BLYP run on Ni₅Ti (Cmmm, orthorhombic) finished: unit cell volume = 144.1 Å³, number of formula units Z = 2
OFR2 run on Zr2TiSi2 (P4/mbm) finished: unit cell volume = 174.2 Å³, number of atoms in the cell = 10